DFT results

Formula; Symmetry; Theory; Result
W2ReS6; P-6m2; r2SCAN+D3(BJ); cell volume (Z = 1) 166.3 Å³
Al2SnTe; I-42d; PBEsol; cell volume (Z = 4) 479.7 Å³
fluorite-type nickel disilicide; -; GFN1-xTB (tight binding); cell volume (12 atoms) 179.5 Å³
TiMo3; Fm-3m; SCAN; cell volume (Z = 4) 247.2 Å³
rhombohedral ordered Cs0.25Rb0.75Cl; R-3m; r2SCAN+rVV10; cell volume (hexagonal axes, 24 atoms) 877.9 Å³
monoclinic AgGa11O12F12; C2; r2SCAN+rVV10; "cell volume (72 atoms) 764.6 Å³; volume per atom 10.62 Å³"
trigonal ordered Sn0.25Ge0.75; P3m1; GFN1-xTB (tight binding); "cell volume (8 atoms) 210.1 Å³; volume per atom 26.26 Å³"
triclinic NaSbCl2F4; P-1; r2SCAN+rVV10; cell volume (8 atoms) 163.1 Å³
orthorhombic LaRu2CP; Cmcm; r²SCAN; "cell volume 312.6 Å³; number of atoms in the cell 20; volume per atom 15.63 Å³"
Mg2Zn5Al2O14H14Br4Cl2F4; P-1; r2SCAN+rVV10; cell volume (47 atoms) 580.9 Å³
Rh2NiGe; P4/mmm; HSE06; cell volume (4 atoms) 51.22 Å³
orthorhombic MgInGaO4; Imma; r²SCAN; "cell volume (28 atoms) 315.8 Å³; volume per atom 11.28 Å³"